DFT results

At the r²SCAN level, InNiMg$_4$ [Immm] shows a minimum over directions of the phonon-limited resistivity ρ at 300 K (r2SCAN, with SOC correction if any) of 12.26 μΩ·cm.
According to rMS-RPBEl, the (110) surface of Ti3Fe2Ga [P4/mmm] (8.2 Å film) has a work function of 4.22 eV.
According to r2SCAN+rVV10, a film of Nb(110) [Im-3m] on CaAgAs(10-10) [P-62m] (remark: this method failed a lab check: work of separation) has a work of interfacial separation of 2.85 J m-2.
At the r²SCAN level, RhVNb [Imma] shows a ⟨V$_{Bader}$⟩(Nb) of 15.5 Å^3, a ⟨V$_{Bader}$⟩(V) of 11.3 Å^3 and a ⟨V$_{Bader}$⟩(Rh) of 18.6 Å^3.
According to r²SCAN, Ag$_2$LaCa$_2$ [P4/mbm] has a modulus of elasticity in shear of 16.3 GPa, a Young's modulus of 42.8 GPa, a Poisson ratio (ν) of 0.31, a calculated density of 4.91 g/cc, a hydrostatic bulk modulus of 37.5 GPa and a universal anisotropy factor A$_U$ of 0.36.
At the LDA level, CrS (chromous sulfide) [P6$_3$/mmc] ((0001)-plane biaxial strain: -1.2%) shows a net magnetic moment μ of 0.00 Bohr magnetons per atom.
According to r2SCAN+U, SnVSbO6 [P42nm] has a principal EFG component V$_{zz}$ at the Sb site of 4.56 ×10²¹ V/m², an EFG asymmetry parameter η at the Sb site of 0.60, a Sb quadrupolar coupling magnitude of 59.9 MHz and a highest pure quadrupole resonance frequency of antimony of 16.9 MHz.
At the r2SCAN with HSE06 band edges level, a vacant sulfur site in Ta$_3$La$_2$O$_8$S$_2$ [Pnnm] (4g position, fractional coordinates 0.02, 0.13, 0, growth environment where the defect forms most readily) (remark: further charges may be stable) shows a defect formation energy ΔH$_D$,q (q = +2, E$_F$ = E$_V$) of -0.05 eV.
At the HSE06 with spin–orbit coupling level, free holes in MgBiO$_2$F [P4mm] shows a maximum PF/τ at 300 K of 27 ×10¹⁰ W/(m K² s), a maximum PF/τ at 600 K of 64 ×10¹⁰ W/(m K² s) and a maximum PF/τ at 900 K of 92 ×10¹⁰ W/(m K² s).
According to r2SCAN+rVV10 with HSE06 band edges, KCl(100) [Fm-3m] on top of CdSe(10-10) [P6$_3$mc] has a VBM of KCl relative to CdSe of -2.07 eV and a CBM of KCl relative to CdSe of 3.07 eV.
At the HSE06 level, RbMnGaF6 [P312] shows a computed smallest valence-to-conduction band separation at the same k-point of 5.08 eV.
At the GGA-PBEsol level, Rh$_5$Sb$_3$ [Cmmm] shows a bulk modulus B of 184 GPa.